At the PET-MAD-S 1.6 (machine-learned potential) level, CsRbPb2F6 (Pm, No. 6) shows a lowest optical phonon frequency at Γ (imaginary shown as negative) of -36.13 cm^-1.
At the DFT (PBEsol) level, Ca2Zn3STe4 (R3m, No. 160) shows a lowest optical phonon frequency at Γ (imaginary shown as negative) of 10.46 cm^-1.
According to DFT (PBEsol), HfCuPtPd (Pmmm, No. 47) has a lowest optical phonon frequency at Γ (imaginary shown as negative) of 105.1 cm^-1, an electron-phonon coupling constant λ of 0.461 and an electronic mean free path at room temperature of 4.101 nm.
At the r2SCAN meta-GGA level, CsZn4P2As (P4/mmm, No. 123) (in the CsCd4P2As lattice) shows a lowest optical phonon frequency at Γ (imaginary shown as negative) of 15.05 cm^-1.
According to EAM (force field), TiNi5 (Cmmm, No. 65) has a lowest optical phonon frequency at Γ (imaginary shown as negative) of 165.3 cm^-1.
At the HSE06 hybrid DFT level, GaAl3As3Sb (Cm, No. 8) (-1.5% equibiaxial strain in (100), other strain components zero) shows a lowest optical phonon frequency at Γ (imaginary shown as negative) of 58.84 cm^-1.
At the MACE-MPA-0 (machine-learned potential) level, Sc4S (R-3m, No. 166) (under an applied pressure of 1 GPa) shows a lowest optical phonon frequency at Γ (imaginary shown as negative) of 74.70 cm^-1.
According to Stillinger-Weber (force field), Cd3HgZn2Te6 (Cm, No. 8) (biaxially strained by +3% in the (100) plane) has a lowest optical phonon frequency at Γ (imaginary shown as negative) of 43.82 cm^-1.
At the rVV10 level, Pb2ZnO2Cl2 (C2/m, No. 12) shows a lowest optical phonon frequency at Γ (imaginary shown as negative) of 59.83 cm^-1.
At the HSE06 hybrid DFT level, TlZnRhI6 (P312) (on the lattice of TlCdRhI6) shows a lowest optical phonon frequency at Γ (imaginary shown as negative) of 16.07 cm^-1.
According to PET-MAD-S 1.6 (machine-learned potential), CaAgCuSi2 (I-4m2, No. 119) (under an applied pressure of 4.5 GPa) has a lowest optical phonon frequency at Γ (imaginary shown as negative) of 112.6 cm^-1.
According to MACE-MPA-0 (machine-learned potential), monoclinic Cu2SiS3 (+1.8% [010]/[100] shear strain) has a lowest optical phonon frequency at Γ (imaginary shown as negative) of 59.28 cm^-1.